Computed values

- BaCaZn₁₇ (#160): r²SCAN Fermi-level DOS projected onto Ba 5d orbitals (per eV per Ba atom) 0.89, Fermi-level DOS projected onto Ca 3d orbitals (per eV per Ca atom) 0.64, Fermi-level DOS projected onto Zn 3d orbitals (per eV per Zn atom) 0.007